First-principles data

a search for surface states (r2SCAN+rVV10) gives AgAlCdTe$_{3}$ (Cm, monoclinic) a calculated reach of empty surface states into the gap of 0.00 eV, a calculated reach of filled surface states into the gap of 0.00 eV and a calculated part of the gap that surface states fill of 0.00 eV.